DFT results

We ran DFT-r2SCAN on Ni21Zn2B20 [I4/mmm] (remark: metallic, and in good metals electrons carry most of the heat) and found that its K/μ is 2.50, its longitudinal speed of sound is 7.33 km/s, its transverse speed of sound is 3.75 km/s, its Debye sound velocity v_D is 4.20 km/s, its Debye temperature is 615 K and its minimal lattice thermal conductivity (k_min) is 2.0 W/mK.

When La2Ni4ZnAs3 [P-4m2] is calculated with DFT-r2SCAN (remark: metallic, and in good metals electrons carry most of the heat), the K/μ is 2.31, the longitudinal speed of sound is 4.95 km/s, the transverse speed of sound is 2.59 km/s, the Debye sound velocity v_D is 2.90 km/s, the Debye temperature is 337 K and the minimal lattice thermal conductivity (k_min) is 0.86 W/mK.

When Sc3Rh4Ge [P4/mmm] is calculated with DFT-r2SCAN (remark: metallic, and in good metals electrons carry most of the heat), the K/μ is 3.35, the longitudinal speed of sound is 5.32 km/s, the transverse speed of sound is 2.46 km/s, the Debye sound velocity v_D is 2.77 km/s, the Debye temperature is 329 K and the minimal lattice thermal conductivity (k_min) is 0.91 W/mK.

We ran r2SCAN+rVV10 on Ba5TeSe4 [Immm] and found that its K/μ is 1.72, its longitudinal speed of sound is 3.69 km/s, its transverse speed of sound is 2.11 km/s, its Debye sound velocity v_D is 2.35 km/s, its Debye temperature is 209 K and its minimal lattice thermal conductivity (k_min) is 0.39 W/mK.

We ran DFT-r2SCAN on Ba2GaAl4Si3 [P-4m2] (remark: metallic, and in good metals electrons carry most of the heat) and found that its K/μ is 1.73, its longitudinal speed of sound is 5.15 km/s, its transverse speed of sound is 2.94 km/s, its Debye sound velocity v_D is 3.27 km/s, its Debye temperature is 347 K and its minimal lattice thermal conductivity (k_min) is 0.78 W/mK.

We ran DFT-r2SCAN on ScZr5N4 [C2/m] (remark: metallic, and in good metals electrons carry most of the heat) and found that its K/μ is 1.75, its longitudinal speed of sound is 7.04 km/s, its transverse speed of sound is 4.01 km/s, its Debye sound velocity v_D is 4.46 km/s, its Debye temperature is 545 K and its minimal lattice thermal conductivity (k_min) is 1.4 W/mK.

We ran DFT-r2SCAN on La13Zn2 [P-1] (remark: metallic, and in good metals electrons carry most of the heat) and found that its K/μ is 1.67, its longitudinal speed of sound is 2.66 km/s, its transverse speed of sound is 1.54 km/s, its Debye sound velocity v_D is 1.71 km/s, its Debye temperature is 155 K and its minimal lattice thermal conductivity (k_min) is 0.30 W/mK.

When InTaO4 [Cmmm] is calculated with DFT-r2SCAN, the K/μ is 2.31, the longitudinal speed of sound is 6.24 km/s, the transverse speed of sound is 3.27 km/s, the Debye sound velocity v_D is 3.66 km/s, the Debye temperature is 471 K and the minimal lattice thermal conductivity (k_min) is 1.3 W/mK.

We ran r2SCAN+rVV10 on CaSn2Bi [P4/mmm] (remark: metallic, and in good metals electrons carry most of the heat) and found that its K/μ is 3.28, its longitudinal speed of sound is 3.10 km/s, its transverse speed of sound is 1.44 km/s, its Debye sound velocity v_D is 1.62 km/s, its Debye temperature is 160 K and its minimal lattice thermal conductivity (k_min) is 0.36 W/mK.

We ran DFT-r2SCAN on Cu2ZnSnSe3S [Cm] and found that its K/μ is 2.41, its longitudinal speed of sound is 4.39 km/s, its transverse speed of sound is 2.27 km/s, its Debye sound velocity v_D is 2.54 km/s, its Debye temperature is 269 K and its minimal lattice thermal conductivity (k_min) is 0.63 W/mK.

We ran DFT-r2SCAN on Y3Mg3PtGa2 [P-62m] (remark: metallic, and in good metals electrons carry most of the heat) and found that its K/μ is 1.63, its longitudinal speed of sound is 4.81 km/s, its transverse speed of sound is 2.80 km/s, its Debye sound velocity v_D is 3.10 km/s, its Debye temperature is 329 K and its minimal lattice thermal conductivity (k_min) is 0.73 W/mK.

We ran DFT-r2SCAN on SrLaPd4Ge4 [P4/mmm] (remark: metallic, and in good metals electrons carry most of the heat) and found that its K/μ is 2.51, its longitudinal speed of sound is 4.35 km/s, its transverse speed of sound is 2.22 km/s, its Debye sound velocity v_D is 2.49 km/s, its Debye temperature is 274 K and its minimal lattice thermal conductivity (k_min) is 0.67 W/mK.

When Zr2CrCoIr2Al2 [P-4m2] is calculated with DFT-r2SCAN (remark: metallic, and in good metals electrons carry most of the heat), the K/μ is 2.23, the longitudinal speed of sound is 5.29 km/s, the transverse speed of sound is 2.80 km/s, the Debye sound velocity v_D is 3.13 km/s, the Debye temperature is 374 K and the minimal lattice thermal conductivity (k_min) is 0.97 W/mK.

When BaAg2Ga2 [P4/nmm] is calculated with DFT-r2SCAN (remark: metallic, and in good metals electrons carry most of the heat), the K/μ is 4.50, the longitudinal speed of sound is 3.19 km/s, the transverse speed of sound is 1.32 km/s, the Debye sound velocity v_D is 1.49 km/s, the Debye temperature is 155 K and the minimal lattice thermal conductivity (k_min) is 0.40 W/mK.

When NaLiNi(PO4)F [P21/c] is calculated with r2SCAN+U, the K/μ is 1.96, the longitudinal speed of sound is 6.76 km/s, the transverse speed of sound is 3.73 km/s, the Debye sound velocity v_D is 4.16 km/s, the Debye temperature is 564 K and the minimal lattice thermal conductivity (k_min) is 1.6 W/mK.

We ran r2SCAN+rVV10 on C14H20CoCuN4O12 [P-1] and found that its K/μ is 3.35, its longitudinal speed of sound is 4.15 km/s, its transverse speed of sound is 1.92 km/s, its Debye sound velocity v_D is 2.16 km/s, its Debye temperature is 310 K and its minimal lattice thermal conductivity (k_min) is 1.0 W/mK.